Q: What does HISS give for monoclinic Ag2ZnSiSTe3 (Cm, No. 8)?
A: The directionally averaged hole effective mass (harmonic mean) is 0.506 m_e, the Voigt–Reuss–Hill shear modulus is 19.17 GPa, the aggregate Young's modulus Y (VRH) is 51.01 GPa, the Γ-point frequency of the computational cell's topmost phonon branch is 470.6 cm^-1, the Poisson's ratio νH in the Hill approximation is 0.331 and the longitudinal sound velocity vl (polycrystalline) is 3.712 km/s.

Q: What does r2SCAN meta-GGA give for monoclinic CaGe2O5 (+1.2% biaxial strain in the (100) plane) (remark: doubtful)?
A: The directionally averaged hole effective mass (harmonic mean) is 2.786 m_e.

Task: estimate the TASK result for cubic ZnTiCl6 (Fm-3m, No. 225) (remark: doubtful).
Answer: directionally averaged hole effective mass (harmonic mean) 1.330 m_e

Q: What does r2SCAN meta-GGA give for monoclinic Pb3Zn4Te7 (Cm, No. 8)?
A: The directionally averaged hole effective mass (harmonic mean) is 0.647 m_e.

Task: estimate the r2SCAN meta-GGA result for rhombohedral Y2In2BN5 (R-3m, No. 166).
Answer: directionally averaged hole effective mass (harmonic mean) 0.671 m_e

Q: What does rev-vdW-DF2 give for monoclinic Ga4Al2P3As3 (Pm, No. 6) (+2.4% uniaxial strain along [100])?
A: The directionally averaged hole effective mass (harmonic mean) is 0.160 m_e.

Q: What does r2SCAN meta-GGA give for tetragonal Pb5S2SeTe2 (I4mm, No. 107)?
A: The directionally averaged hole effective mass (harmonic mean) is 0.246 m_e.

Task: estimate the DFT (PBEsol) result for Ba3SrMg2P4 (Cm).
Answer: directionally averaged hole effective mass (harmonic mean) 0.529 m_e, Voigt–Reuss–Hill shear modulus 26.26 GPa, aggregate Young's modulus Y (VRH) 65.42 GPa, Γ-point frequency of the computational cell's topmost phonon branch 306.6 cm^-1, Ba2MgP2–Sr2MgP2 mixing energy (Cmc21 endmembers as reference) -6.386 meV per atom and Poisson's ratio νH in the Hill approximation 0.246